First-principles data

Within r2SCAN, tetragonal NiRu$_4$Ga$_5$ (P4/mmm) is found to have a resistivity times mean free path along worst axis of 18.2 ×10⁻¹⁶ Ω m².

Within r2SCAN, tetragonal Ba$_4$Mg$_3$Al (P4/mmm) is found to have a resistivity times mean free path along worst axis of 33.7 ×10⁻¹⁶ Ω m².

Within r2SCAN, LaScCu10 (Pmmm) is found to have a resistivity times mean free path along worst axis of 16.9 ×10⁻¹⁶ Ω m².

Within r2SCAN, monoclinic Hf$_6$RuIr$_5$ (P2/m) is found to have a resistivity times mean free path along worst axis of 21.0 ×10⁻¹⁶ Ω m².

Within r2SCAN, orthorhombic Ti$_3$In$_2$Ga (Cmmm) is found to have a resistivity times mean free path along worst axis of 50.9 ×10⁻¹⁶ Ω m².

orthorhombic YFe$_2$C$_2$ (Fddd) was studied in r2SCAN, where its resistivity times mean free path along worst axis equals 20.4 ×10⁻¹⁶ Ω m².

Within r2SCAN, La3RuAu2 (Cmmm) is found to have a resistivity times mean free path along worst axis of 18.4 ×10⁻¹⁶ Ω m².

rhombohedral NiHf$_3$S$_6$ (R-3) was studied in r2SCAN, where its resistivity times mean free path along worst axis equals 61.1 ×10⁻¹⁶ Ω m².

AuTe2F (Cm) was studied in r²SCAN+rVV10, where its resistivity times mean free path along worst axis equals 544 ×10⁻¹⁶ Ω m².

Within r2SCAN, tetragonal Sc$_5$PtIn$_4$ (P4/mmm) is found to have a resistivity times mean free path along worst axis of 19.4 ×10⁻¹⁶ Ω m² and a spin polarisation of current of 1 %.

Within r2SCAN, tetragonal Nb$_6$FeRu (I4/mmm) is found to have a resistivity times mean free path along worst axis of 16.4 ×10⁻¹⁶ Ω m².

tetragonal Hf$_2$Pt$_2$Au (P4/mbm) was studied in r2SCAN, where its resistivity times mean free path along worst axis equals 17.5 ×10⁻¹⁶ Ω m².

Y3MgRhIr2Zn2 (Amm2) was studied in r2SCAN, where its resistivity times mean free path along worst axis equals 22.9 ×10⁻¹⁶ Ω m².

tetragonal Ca$_2$FeIr$_3$Si$_4$ (P-4m2) was studied in r2SCAN, where its resistivity times mean free path along worst axis equals 60.8 ×10⁻¹⁶ Ω m².

monoclinic Ba$_3$Sc$_2$Bi$_4$ (C2/m) was studied in r²SCAN+rVV10, where its resistivity times mean free path along worst axis equals 849 ×10⁻¹⁶ Ω m².

Within r2SCAN, orthorhombic MgAg$_3$Sn$_2$ (Cmcm) is found to have a resistivity times mean free path along worst axis of 18.9 ×10⁻¹⁶ Ω m².